First-principles data

Calculations on a (110)-oriented ZnSc4 surface [I4/mmm] with PBEsol yield a workfunction of 3.19 eV. With r²SCAN+rVV10, we obtain for a (10-10)-oriented NiMnSe2 surface [P-3m1] (slab thickness = 12.6 Å) a workfunction of 5.38 eV.